First-principles data

SnCa3Te4 (P4/mmm, #123), Te vacancy (V_Te), site 1d at 0.5 0.5 0.5 by r2SCAN+rVV10 with HSE06 band edges => emission FWHM at room temperature for hole capture in charge state -1 0.33 eV
α-GeTe, Ge self-interstitial (Ge_i) by r2SCAN+rVV10 with HSE06 band edges => emission bandwidth at room temperature for electron capture by a center of charge +2 0.22 eV
LaSb3O9 (Cmcm), Mg on La's site by r2SCAN with HSE06 band edges (remark: further charges may be stable) => emission bandwidth at room temperature for electron capture by a center of charge 0 0.71 eV
GaCa6N5 (P6_3/mcm, #193), N vacancy (V_N), site 4d at 1/3 2/3 0 by r2SCAN with HSE06 band edges (remark: further charges may be stable) => emission FWHM at room temperature for hole capture in charge state +1 0.34 eV
BaGaBO3F2 (P6_3/m, #176), Mg substituting for Ga (Mg_Ga) by r2SCAN with HSE06 band edges (remark: further charges may be stable) => emission bandwidth at room temperature for electron capture by a center of charge 0 0.87 eV
PrHo3S6 (P21/m), Zr on Pr's site by r2SCAN with HSE06 band edges (remark: further charges may be stable) => emission FWHM at room temperature for hole capture in charge state 0 0.31 eV
SnZn2O4 (P4_122, #91), N substituting for O (N_O), site 8d at 0.26 0.48 0.99 by HSE06 => emission FWHM at room temperature for hole capture in charge state -1 0.59 eV
ferroelectric orthorhombic HfO2, Ni substituting for Hf (Ni_Hf) by HSE06 => emission bandwidth at room temperature for electron capture by a center of charge -1 0.73 eV
PX-phase TiPbO3, Ti-on-Pb antisite defect (Ti_Pb) by r2SCAN with HSE06 band edges (remark: further charges may be stable) => emission FWHM at room temperature for hole capture in charge state +1 0.66 eV
α-AlF3, interstitial Ta (Ta_i) by r2SCAN with HSE06 band edges => emission bandwidth at room temperature for electron capture by a center of charge +3 1.07 eV
Ag2TiF6 (P42/mnm), Nb on Ti's site by r2SCAN with HSE06 band edges (remark: further charges may be stable) => emission FWHM at room temperature for hole capture in charge state 0 0.61 eV
TaRhSr2O6 (I4/m, #87), O vacancy (V_O), site 8h at 0.22 0.29 0 by r2SCAN with HSE06 band edges (remark: further charges may be stable) => emission bandwidth at room temperature for electron capture by a center of charge +1 0.53 eV
Pb3GeO5 (P2_1, #4), F substituting for O (F_O), site 2a at 0.12 0.69 0.89 by r2SCAN with HSE06 band edges => emission FWHM at room temperature for hole capture in charge state -1 0.48 eV
Zn4P6ON12 (I-43m), Zn vacancy by r2SCAN with HSE06 band edges => emission bandwidth at room temperature for electron capture by a center of charge -1 0.67 eV
ScGa3N4 (Cm), Mg on Sc's site by r2SCAN with HSE06 band edges (remark: further charges may be stable) => emission bandwidth at room temperature for electron capture by a center of charge 0 0.45 eV
ScRhF6 (R-3), F vacancy by r2SCAN with HSE06 band edges => emission bandwidth at room temperature for electron capture by a center of charge +1 0.72 eV
Sr3CaO4 (Cmmm), Sr vacancy, site 2a at 0 0 0 by r2SCAN with HSE06 band edges (remark: further charges may be stable) => emission bandwidth at room temperature for electron capture by a center of charge -1 0.53 eV
CuAu-ordered InGaP2 (P-4m2), O on P's site by r2SCAN with HSE06 band edges (remark: further charges may be stable) => emission FWHM at room temperature for hole capture in charge state -1 0.34 eV
Al2Ge2O7 (C2/c, #15), Mg substituting for Al (Mg_Al) by r2SCAN with HSE06 band edges => emission bandwidth at room temperature for electron capture by a center of charge 0 0.72 eV
Ga2S3 (Imm2, #44), S vacancy (V_S), site 2a at 0 0 0.24 by r2SCAN with HSE06 band edges => emission FWHM at room temperature for hole capture in charge state -1 0.43 eV
tetragonal TiBaO3, Ni substituting for Ba (Ni_Ba) by HSE06 (remark: By its imaginary polar vibration the perfect crystal would distort at 0 K, and these numbers are for the undistorted form) => emission bandwidth at room temperature for electron capture by a center of charge +1 0.65 eV
Mg3N2 (Ia-3), P on N's site, site 8a at 0 0 0 by r2SCAN with HSE06 band edges => emission bandwidth at room temperature for electron capture by a center of charge +1 0.40 eV
Al2Se3 (Cc, #9), Mn substituting for Al (Mn_Al), site 4a at 0.03 0.25 0.5 by r2SCAN+rVV10 with HSE06 band edges => emission bandwidth at room temperature for electron capture by a center of charge 0 0.28 eV
InYF6 (Fm-3m, #225), Mg substituting for Y (Mg_Y) by r2SCAN with HSE06 band edges (remark: further charges may be stable) => emission bandwidth at room temperature for electron capture by a center of charge 0 0.83 eV